ZrMg2O4 (C2/m) by DFT (PBEsol) → unit-cell volume (Z = 2) 180.1 Å³
NiCo3Si2 (P2_1/m) by r2SCAN meta-GGA → volume of the unit cell (12 atoms) 125.6 Å³
LaPd2Sb (R-3m) by r2SCAN meta-GGA → cell volume V (hexagonal axes) 268.9 Å³, number of atoms in the cell 12, volume per atom 22.41 Å³
AlFe3B4 (Pmmm) by PET-OMat-S (machine-learned potential) → cell volume V 66.90 Å³, number of formula units Z 1, volume per atom 8.363 Å³
Ba2Cd3In (Cm) by r2SCAN meta-GGA → unit cell volume 388.1 Å³, number of atoms in the cell 12
Zr8SiC3 (R-3m) by PET-MAD-S 1.6 (machine-learned potential) → cell volume (hexagonal axes) 688.3 Å³, number of formula units Z 3
Mn4ZrMg (F-43m) by r²SCAN+rVV10 → conventional cell volume 319.2 Å³, number of atoms in the cell 24
W2MoSi6 (C222) by PET-OMAD-S (machine-learned potential) → unit cell volume 239.1 Å³, number of atoms in the cell 18
RhMn2C (P6_3/mmc) by r2SCAN meta-GGA → volume of the unit cell (8 atoms) 89.76 Å³
K4CuSb3 (I212121) by r2SCAN meta-GGA → unit-cell volume 1155 Å³, number of formula units Z 4
GaInS2 (P-6m2) by r²SCAN+D3(BJ) → volume of the unit cell 190.8 Å³, number of formula units Z 2
Nb2Ta3P5 (Cm) by MACE-MPA-0 (machine-learned potential) → unit cell volume 309.7 Å³, number of formula units Z 2, volume per atom 15.48 Å³
Cu2Ca2AsSb (Ama2) by DFT (PBEsol) → unit-cell volume 1003 Å³, number of formula units Z 8
NaRbS3 (Cmc2_1) by optB88-vdW → cell volume 548.8 Å³, number of formula units Z 4
Mg4Sb2O9 (P-3c1) by r2SCAN meta-GGA → unit-cell volume (30 atoms) 323.1 Å³, volume per atom 10.77 Å³
InKTe2 (I4/mcm) by PET-OMat-S (machine-learned potential) → conventional cell volume (Z = 4) 583.5 Å³